crystal & space group & method & remark & result \\
\hline
MoWNi & P3m1 & PET-OMat-S (machine-learned potential) & - & cell volume V 43.73 Å³; number of atoms in the cell 3; volume per atom 14.58 Å³ \\
pyrite-type palladium disulfide & - & PET-OMAD-S (machine-learned potential) & - & cell volume V (12 atoms) 201.2 Å³ \\
ScRu2Sb & Fm-3m & r²SCAN+rVV10 & - & cell volume V 253.6 Å³; number of atoms in the cell 16 \\
ordered Zr$_{0.5}$Hf$_{0.5}$Si$_{2}$ & P2/c & SevenNet-0 (machine-learned potential) & - & cell volume V (12 atoms) 196.2 Å³ \\
Li$_{2}$NiTiS$_{4}$ & P2/m & PBE & doubtful & cell volume V (Z = 1) 128.1 Å³ \\
Sb2Ga2P3As & P3m1 & PBEsol & - & cell volume V 195.5 Å³; number of formula units Z 1 \\
Pd5Ga & Pmmn & HSE06 & - & cell volume V (Z = 2) 176.9 Å³ \\
ordered GaP$_{0.4}$As$_{0.6}$ & Imm2 & PBEsol & - & cell volume V (20 atoms) 431.7 Å³ \\
MoCoGe & P$\bar{6}$2m & PBE & - & cell volume V (Z = 3) 122.7 Å³; volume per atom 13.63 Å³ \\
Pb2Ge5Si5 & P3m1 & MACE-MPA-0 (machine-learned potential) & - & cell volume V 298.2 Å³; number of atoms in the cell 12 \\
MnPd$_{2}$PtO$_{6}$ & Cmmm & HSE06 & - & cell volume V 221.2 Å³; number of atoms in the cell 20; volume per atom 11.06 Å³ \\
AlSb & F-43m & PET-OMat-S (machine-learned potential) & - & cell volume V 241.8 Å³; number of atoms in the cell 8; volume per atom 30.22 Å³ \\
Cd$_{2}$Zn$_{5}$O$_{7}$ & R3m & vdW-DF-cx & - & cell volume V (hexagonal axes) 545.7 Å³; number of formula units Z 3 \\
Ga$_{3}$AlP$_{3}$As & Cm & GFN1-xTB (tight binding) & - & cell volume V 358.5 Å³; number of formula units Z 2 \\
ScMo$_{2}$O$_{6}$ & P2$_{1}$ & r²SCAN+U & - & cell volume V 209.3 Å³; number of atoms in the cell 18 \\
Pb$_{2}$CdZnO$_{2}$S$_{2}$ & P3m1 & rVV10 & - & cell volume V 169.7 Å³; number of atoms in the cell 8; volume per atom 21.21 Å³ \\